First-principles data

| crystal | space group | system | experiment | functional | remark | result |
|---|---|---|---|---|---|---|
| platinum(IV) pyrophosphate | #2 | - | - | r2SCAN | - | electron Frohlich coupling 1.33; electron polaron binding 132 meV; hole Frohlich coupling 1.94; hole polaron binding 194 meV |
| Mn-Pd-Au compound MnPd₃Au₄ | #71 | - | - | PBEsol | - | net moment 0.6 μB/atom |
| Ta0.733V0.267Ru | P4/mmm | random alloy | - | r2SCAN | - | mixing energy -37.4 meV/atom; interaction parameter -0.383 eV per shared site; net spin moment 0.04 μB/atom; density 13.54 g/cm³; volume above Vegard's law 0.4 % |
| ferroelectric orthorhombic hafnium(IV) oxide | - | - | HfO2 (amorphous): band gap 5.7 eV (electron energy loss spectroscopy) | r2SCAN | - | theoretical band gap 4.9 eV |
| Hf-Ru-Pt compound Hf₃Ru₂Pt | #123 | - | - | r2SCAN | - | resistivity times mean free path along worst axis 13.5 ×10⁻¹⁶ Ω m² |
| cesium thallium manganese bromide (CsTl₂MnBr₆) | #14 | - | - | r²SCAN+U+rVV10 | - | volume 34 Å³/atom |
| NaThON | #166 | - | - | r²SCAN shifted to the HSE06 gap | - | theoretical onset above band gap 1.34 eV; onset of direct absorption at 10 per μm 4.62 eV; direct absorption at 589 nm 0.00 per μm; efficiency of an ideal solar cell 0.5 μm thick by direct absorption 0.7 % |
| La-Fe-Co compound La₂FeCo₃ | #8 | - | - | r2SCAN | - | electrons per atom (filled shells, La 5d) 2.7; band centre from the Fermi level (filled shells, La 5d) -2.41 eV; electrons per atom (filled shells, La 4f) 0.3; band centre from the Fermi level (filled shells, La 4f) -1.59 eV; electrons per atom (filled shells, Fe 3d) 6.6; band centre from the Fermi level (filled shells, Fe 3d) -2.81 eV |
| ordered Hg₀.₅Zn₀.₅S | #31 | - | - | r2SCAN | - | volume 23 Å³/atom |
| NbRhIr2 | P4/mmm | - | - | r2SCAN | - | energy of formation -0.6 eV/atom |
| Ag2BeSnS4 | I-4 | Co on Sn's site | - | r²SCAN with HSE06 band edges | - | unpaired electrons (charge -1) 4; unpaired electrons (charge -2) 3 |
| cryolite-type potassium hexafluoroyttrate | #14 | - | - | r2SCAN | - | isochoric specific heat at 298 K 0.710 J/(g K) |
| NiGe on GaAs(110) | - | - | - | r2SCAN | - | interface energy 1.18 J/m² |
| barium yttrium copper selenide (BaYCuSe₃) | #63 | N_Se defect, 4c site at fractional coordinates (0, 0.93, 0.25), growth optimized for forming this defect | - | r²SCAN+rVV10 with HSE06 band edges | further charges may be stable | formation energy with Fermi level in mid gap 2.38 eV |
| Ti2Pt2In | P4/mbm | - | - | r2SCAN | - | colour CIELAB (L*) 80; colour CIELAB (a*) 0.00; colour CIELAB (b*) 3; colour CIELAB (C*) 3 |
| Ca-Pt-Au compound Ca₃PtAu₂ | #65 | - | - | r2SCAN | - | mean Bader charge (Ca) 1.38 e; mean Bader charge (Pt) -1.59 e; mean Bader charge (Au) -1.28 e |
| dysprosium vanadium oxide (DyV₂O₄) | #70 | - | - | a test of r²SCAN+U's magnetic order (no splitting calculated) | - | mean altermagnetic splitting in HSE06 0.000 eV |
| BaMg(SO₄)₂ | #148 | p-type transport | - | r²SCAN+SOC | The holes are so heavy that they may hop rather than move in bands, which the calculation assumes | Seebeck coefficient at 900 K (doping 1e+18 per cm³) 877 μV/K; Seebeck coefficient at 900 K (doping 1e+19 per cm³) 679 μV/K; Seebeck coefficient at 900 K (doping 1e+20 per cm³) 480 μV/K; Seebeck coefficient at 900 K (doping 1e+21 per cm³) 284 μV/K |
| AgGaSiSe₄ | #82 | - | - | r²SCAN+rVV10 | - | energy of formation -0.5 eV/atom |
| lanthanum monosilicide | #63 | - | LaSi (orthorhombic, Pnma): density 5.386 g/cm³ (X-ray density) | r2SCAN | - | density 5.37 g/cm³; energy above competing phases -33 meV/atom; cohesive energy 5.11 eV/atom; states at Fermi level 0.70 per eV per atom |
| scandium orthoniobate | #30 | Sc_Nb defect | - | r²SCAN with HSE06 band edges | further charges may be stable | zero phonon line (electron capture at charge -1) 3.57 eV |
| barium titanium sulfide (Ba₃Ti₂S₇) | #139 | v_Ba⁰ defect (9-fold site), 24 atoms per supercell, pure elements as reference | - | WC | doubtful: it includes the strain energy of another functional's geometry | defect formation energy 6.9 eV |
| Ca2Al3Si4 | Cmc21 | (010) surface, ending in Al over 2 Si | - | r2SCAN | - | work function 3.9 eV |
| Ti-Mn-Ir-Sn compound TiMnIrSn | #216 | - | - | r2SCAN | - | lowest optical phonon at the zone centre (negative if imaginary) 191.5 cm⁻¹ |